Crystal  Space group  Case  Method  Remark  Result
tetragonal Cs4InBr6  P4/mnc  -  r2SCAN+rVV10  -  EFG Vzz (Cs) -6.67 ×10²¹ V/m²; quadrupole asymmetry parameter for cesium 0.43; magnitude of e²qQ/h at the Cs site 0.553 MHz; highest-frequency Cs NQR line 0.116 MHz; EFG Vzz (In) -8.20 ×10²¹ V/m²; quadrupole asymmetry parameter for indium 0.00
rhombohedral NaBa3RhO6  R-3c  -  r2SCAN  -  cell volume per atom 15.9 Å^3/atom
triclinic MgPb3Ga4O10  P1  -  HSE06  -  calculated lowest direct band-gap energy E_dir 4.001 eV
monoclinic Zr3Sn2Se8  C2/m  H_{i}, in the growth that favours it most  r2SCAN+rVV10 with HSE06 band edges  further charges may be stable  ΔEf(q = +1) with the Fermi energy at the VBM 0.60 eV; ΔEf(q = -1) with the Fermi energy at the VBM 2.22 eV
trigonal MoSi5Sn6  P3m1  -  r2SCAN  -  lowest ω_opt(Γ) (< 0 if imaginary) 17.75 1/cm
B2CS  I-42d  B vacancy, in the growth that favours it most  r2SCAN with HSE06 band edges  -  energy of defect formation with the Fermi level at the gap centre 2.79 eV
L10 AuCu  P4/mmm  +1% uniaxial strain along [110]  PET-OMat-S (machine-learned potential)  -  ΔE vs. the undeformed cell 0.236 meV/atom; applied uniaxial stress (σ > 0 for tension) 0.497 GPa
rhombohedral SrSnB2S6  R-3  -  r2SCAN  -  EFG Vzz (B) 2.43 ×10²¹ V/m²; quadrupole asymmetry parameter for boron 0.00; magnitude of e²qQ/h at the B site 2.39 MHz; highest-frequency B NQR line 1.19 MHz; EFG Vzz (S) -10.5 ×10²¹ V/m²; quadrupole asymmetry parameter for sulfur 0.89